Calculated properties

According to DFT-PBEsol, O4Sn2Ti (#135) has a unit-cell volume of 424.7 Å³ and a number of atoms in the cell of 28.

At the DFT-PBEsol level, BaO6SrZr2 (#225) shows a unit-cell volume of 575.3 Å³ and a number of formula units Z of 4.

According to PET-MAD-S 1.6+D3(BJ) (machine-learned potential), C2F4Lu3Sc (#8) has a unit-cell volume (Z = 2) of 263.3 Å³.

According to LAK, tetragonal bismuth oxybromide has a unit-cell volume of 135.5 Å³, a number of formula units Z of 2 and a volume per atom of 22.58 Å³.

At the PET-MAD-S 1.6 (machine-learned potential) level, AlCuGaTi (#47) shows a unit-cell volume of 56.75 Å³ and a number of atoms in the cell of 4.

At the PET-MAD-S 1.6 (machine-learned potential) level, FPSe2 (#38) shows a unit-cell volume of 453.4 Å³ and a number of atoms in the cell of 16.

At the DFT-r2SCAN level, Fe4Ga4GeSi (#12) (remark: not the ground state) shows a unit-cell volume of 286.5 Å³, a number of formula units Z of 2 and a volume per atom of 14.33 Å³.

At the DFT-r2SCAN level, Heusler Cu2InY shows a unit-cell volume of 287.0 Å³ and a number of atoms in the cell of 16.

At the DFT-r2SCAN level, Ga2GeTe (#122) shows a unit-cell volume (16 atoms) of 424.3 Å³.

At the r2SCANh level, behierite (tantalum borate) shows a unit-cell volume (24 atoms) of 210.7 Å³.

At the DFT-r2SCAN level, CeSnZn (#194) shows a unit-cell volume (Z = 4) of 306.2 Å³.

According to MACE-MPA-0 (machine-learned potential), Fe2MnNi (#10) (remark: not the ground state) has a unit-cell volume of 45.74 Å³ and a number of formula units Z of 1.

According to DFT-r2SCAN, Co2FeMg4 (#139) (remark: doubtful: it relaxed to a cell whose proportions differ from the given one's by over 8%) has a unit-cell volume of 240.6 Å³ and a number of atoms in the cell of 14.

At the GFN1-xTB (tight binding) level, Al2AsP (#166) shows a unit-cell volume (hexagonal axes) of 201.4 Å³ and a number of formula units Z of 3.

According to DFT-PBEsol, sodium telluride (#194) has a unit-cell volume of 167.5 Å³, a number of formula units Z of 2 and a volume per atom of 27.91 Å³.

At the r2SCAN+SOC level, AgIr2 (#139) shows a unit-cell volume (6 atoms) of 91.96 Å³.